compound & space group & system & functional & remark & result \\
\hline
Ta3Nb2Te4 & Cm & - & MS1 & - & DOS within ~0.4 eV of EF 0.573 states/eV per atom \\
Co₃BiO₈ (cobalt bismuth oxide) & R-3m, #166 & at 20 GPa & revTPSS & - & DOS within ~0.4 eV of EF 0.636 states/eV per atom; spin polarization P close to the Fermi level -70.81 %; maximum spin magnetic moment on a single atom 0.495 Bohr magnetons \\
ZrMo₃S₈ (zirconium molybdenum sulfide) & Imm2, #44 & -2% biaxial strain in the (010) plane & r2SCAN+D3(BJ) & doubtful: the average over energy may be far from the value at the Fermi level itself, and can even change the other way & DOS within ~0.4 eV of EF 0.255 states/eV per atom \\
Ru₂PtNiAl₄ intermetallic & Pmm2, #25 & - & DFT (PBEsol) & - & DOS within ~0.4 eV of EF 0.295 states/eV per atom \\